Calculations on VPdAu (space group I4mm) with DFT (r2SCAN) (remark: metallic, and in good metals electrons carry most of the heat) yield a bulk/shear modulus ratio of 2.67, a longitudinal speed of sound of 4.29 km/s, a shear-wave speed cs of 2.15 km/s, a Debye sound velocity vD of 2.41 km/s, a T_Debye of 287 K and a minimum phonon thermal conductivity of 0.77 W/m-K.
With r2SCAN with HSE06 band edges, we obtain for Na4Pt3TiO8 (space group C2/m) (remark: only lower bounds) a p-type limit of EF − EV of -0.38 eV and an n-type doping limit below the CBM of 1.54 eV.
Calculations on the (111) ordered Ta0.75Nb0.25 surface (space group No. 223) with DFT (r2SCAN) yield a surface energy per unit area of 2.60 J/m2.
With r2SCAN+rVV10 shifted to the HSE06 gap, we obtain for RaThSb2 (space group R-3m) a calculated E_onset − Eg of 0.49 eV, an optical absorption edge at 10 μm⁻¹ (direct transitions only) of 1.05 eV, a direct contribution to the absorption coefficient at 589 nm of 35 per μm and an ideal solar conversion efficiency of a 0.5 micron thick PV cell without phonon-assisted absorption of 6.1 %.
With hybrid DFT (HSE06), we obtain for KNbW6S14 (space group No. 174) a calculated band-gap energy (incl. SOC) of 1.99 eV.
Calculations on Au2Cd3 (space group R-3m) with hybrid DFT (HSE06) yield a N(E) within ~0.2 eV of EF of 0.247 states/eV per atom.
With HSE06 + spin-orbit coupling, we obtain for electrons in BaB12H12 (space group P31c) a Seebeck coefficient (1e+18 cm⁻³ doping, 300 K) of -472 uV/K, a Seebeck coefficient (1e+19 cm⁻³ doping, 300 K) of -282 uV/K, a Seebeck coefficient (1e+20 cm⁻³ doping, 300 K) of -144 uV/K and a Seebeck coefficient (1e+21 cm⁻³ doping, 300 K) of -99 uV/K.
With r2SCAN+U, we obtain for NiMn2O6 (space group No. 136) an E(lowest non-altermagnetic order) − E(lowest altermagnetic order) of -5.8 meV per magnetic atom.
Calculations on Co2BPSe6 (space group P-1) with r2SCAN+rVV10 yield a formation energy of -0.33 eV atom⁻¹.
With r2SCAN+rVV10, we obtain for PrIn2Cl5 (space group No. 62) a specific heat capacity at constant volume cV (T = 298 K) of 0.352 kJ/(kg K).
Calculations on VMnRu2 (space group P4/mmm) with MACE-MPA-0 (machine-learned potential) yield a formation energy of -0.16 eV atom⁻¹.
With r2SCAN+rVV10, we obtain for anti-Th3P4-type La4Bi3 a saturation magnetization of 0.13 T and a spin polarization P at the Fermi energy of -13 %.
Calculations on Rb2AgLuF6 (space group No. 225) with DFT (r2SCAN) yield an E_above_hull of 33 meV/atom, a cohesive energy Ec of 4.57 eV atom⁻¹ and a theoretical density of 5.12 g/cm³.
With DFT (r2SCAN), we obtain for La4Mg3Ni2 (space group No. 10) a B0 of 37 GPa.
With r2SCAN+rVV10 with HSE06 band edges, we obtain for Se vacancy in TeSe2 (space group R-3m) (in the growth that favours it most) (remark: further charges may be stable) an E_form at the VBM (q = +2) of 0.12 eV and an E_form at the VBM (q = 0) of 0.73 eV.
With hybrid DFT (HSE06), we obtain for migration of the Sb interstitial in 4H-silicon carbide (space group No. 186) (charge state +3) a migration barrier in the (0 0 1) plane of 3.89 eV.
Calculations on β-lanthanum scandium borate with hybrid DFT (HSE06) yield a calculated smallest direct band-gap energy Eg,dir of 6.48 eV and a calculated band-gap energy (incl. SOC) of 6.33 eV.
With DFT (r2SCAN), we obtain for CuV2Te4 (space group No. 12) (remark: the magnetic order is undecided) a largest local moment of 1.98 μB, a saturation magnetization of 0.27 T, an abs(P(EF)) of 14 % and a lowest energy among non-FM spin configurations, referenced to FM of 2 meV per magnetic atom.
With r2SCAN+U+rVV10, we obtain for β-K2SO4-type rubidium tetrachlorocobaltate an effective mass of electrons of 16.00 m_e.
With DFT (r2SCAN), we obtain for Ti6Rh5Au (space group No. 71) an ωp of 3.91 eV, an rms Fermi velocity ⟨v_F²⟩^(1/2) of 3.08 ×10⁵ m/s, a ρ0λ product of 11.9 ×10⁻¹⁶ Ω m², a smallest intraband plasma frequency of 3.68 eV, a largest principal value of ωp of 4.21 eV and a resistivity scaling figure of merit ρλ for the best axis of 10.8 ×10⁻¹⁶ Ω m².
Calculations on TaNbN (space group No. 129) with MACE-MPA-0 (machine-learned potential) (remark: without LO-TO splitting) yield a highest Γ-point phonon frequency of 486 cm^-1.
With DFT (PBEsol), we obtain for ScSO (space group Cmce) (remark: doubtful: two programs disagree under PBEsol) a wavenumber of the lowest-lying optical phonon at the Brillouin zone centre (negative if imaginary) of 79.59 cm^-1.
Calculations on P63/mmc Zr(0001) on R-3m Ba3V2O8(0001) with r2SCAN+rVV10 (remark: this method failed a lab check: work of separation) yield a work of separation of 1.23 J/m2.
With r2SCAN with HSE06 band edges, we obtain for an O vacancy in bismuth pyrotitanate (Bi2Ti2O7) (space group No. 12) (on the 8j site with fractional coordinates 0.23, 0.33, 0.74) (remark: further charges may be stable) an unpaired-electron count n_unp at a net charge of +2 of 0.00, an unpaired-electron count n_unp at a net charge of 0 of 0.00, an unpaired-electron count n_unp at a net charge of -1 of 1 and an unpaired-electron count n_unp at a net charge of -2 of 0.00.
Calculations on LaAsOSe2 (space group No. 129) with r2SCAN+rVV10 yield an EFG tensor eigenvalue Vzz for La of 6.88 ×10²¹ V/m², a La quadrupolar asymmetry parameter ηQ of 0.00, a magnitude of the La quadrupole coupling constant of 34.3 MHz, a highest-frequency La NQR line of 7.35 MHz, an EFG tensor eigenvalue Vzz for As of -9.97 ×10²¹ V/m² and an As quadrupolar asymmetry parameter ηQ of 0.00.
With MACE-MPA-0 (machine-learned potential), we obtain for ordered In0.6Ga0.4P (space group No. 119) (remark: without LO-TO splitting) a highest Γ-point phonon frequency of 341 cm^-1.
With DFT (r2SCAN), we obtain for ThIrSi3 (space group I4mm) a shear elastic modulus of 66.0 GPa, an elastic modulus of 172 GPa, a Poisson ratio of 0.31, a theoretical density of 9.54 g/cm³, a bulk modulus of 147 GPa and a universal elastic anisotropy index of 0.06.
Calculations on GePb2Te3 (space group No. 164) with PET-OMat-S (machine-learned potential) yield a shear modulus (VRH average) of 24.36 GPa, an isotropic Young's modulus in the Voigt–Reuss–Hill (VRH) scheme of 60.93 GPa, a Poisson's ratio (Voigt–Reuss–Hill average) of 0.251, a longitudinal wave speed cL in a polycrystal of 3.143 km/s, a vt (polycrystal) of 1.813 km/s and an elastic-constant Debye temperature TD of 187.8 K.
Calculations on KSmP2S6 (space group No. 4) (at a temperature of 600 K) with DFT (r2SCAN) yield a lattice thermal conductivity κL of an individual 100 nm crystallite along the a axis of 0.64 W/m-K, a b-axis lattice thermal conductivity of a single 100 nm grain of 0.65 W/m-K and a κL along c in a single 100 nm grain of 0.34 W/m-K.
With DFT (r2SCAN), we obtain for Y3RuGa (space group No. 69) an EFG tensor eigenvalue Vzz for Ru of -11.4 ×10²¹ V/m², a Ru quadrupolar asymmetry parameter ηQ of 0.27, a magnitude of the Ru quadrupole coupling constant of 126 MHz, a highest-frequency Ru NQR line of 37.4 MHz, an EFG tensor eigenvalue Vzz for Ga of 3.65 ×10²¹ V/m² and a Ga quadrupolar asymmetry parameter ηQ of 0.87.
Calculations on ZrAl2Ge (space group I4/mmm) with DFT (r2SCAN) yield a B0 of 114 GPa.
Calculations on barium tetraphosphate (Ba3P4O13) (space group No. 2) with hybrid DFT (HSE06) yield a calculated electronic band gap of 7.12 eV.